La4Ru2Zn (space group R-3m, rhombohedral) | r2SCAN | Bader volume averaged over La sites 26.5 Å^3 | Bader volume averaged over Ru sites 31.8 Å^3 | Bader volume averaged over Zn sites 24.0 Å^3
Ag4In2Ga (space group P3m1, trigonal) | r2SCAN | Bader volume averaged over Ag sites 19.2 Å^3 | Bader volume averaged over In sites 20.3 Å^3 | Bader volume averaged over Ga sites 16.4 Å^3
Ca3In12Ga (space group P4/mmm, tetragonal) | r2SCAN | Bader volume averaged over Ca sites 14.6 Å^3 | Bader volume averaged over In sites 28.3 Å^3 | Bader volume averaged over Ga sites 22.4 Å^3
ScTaNb2C4 (space group P2/m, monoclinic) | r2SCAN | Bader volume averaged over Sc sites 8.6 Å^3 | Bader volume averaged over Ta sites 11.0 Å^3 | Bader volume averaged over Nb sites 10.9 Å^3 | Bader volume averaged over C sites 12.4 Å^3
PtAg2Au4 (space group C2/m) | r2SCAN | Bader volume averaged over Pt sites 17.9 Å^3 | Bader volume averaged over Ag sites 16.1 Å^3 | Bader volume averaged over Au sites 18.3 Å^3
Y5ScSe6 (space group C2/m, monoclinic) | r2SCAN | Bader volume averaged over Y sites 16.1 Å^3 | Bader volume averaged over Sc sites 12.2 Å^3 | Bader volume averaged over Se sites 31.2 Å^3
BaCaPt4 (space group F-43m) | r2SCAN | Bader volume averaged over Ba sites 21.6 Å^3 | Bader volume averaged over Ca sites 13.1 Å^3 | Bader volume averaged over Pt sites 21.4 Å^3
Ta3VMo4 (space group P4/mmm) | r2SCAN | Bader volume averaged over Ta sites 15.4 Å^3 | Bader volume averaged over V sites 11.2 Å^3 | Bader volume averaged over Mo sites 17.8 Å^3